DFT results

| Formula | Symmetry | System | Theory | Electronic heat capacity coefficient γ [mJ/(mol K²)] |
|---|---|---|---|---|
| Co2Pd3Pt4 | C2/m | keeping the Co2Pd3Ni4 lattice | PBEsol+DMFT | 80.109 |
| Ti2CoIr2CuGa2 | P-4m2 | - | PBEsol+DMFT | 30.048 |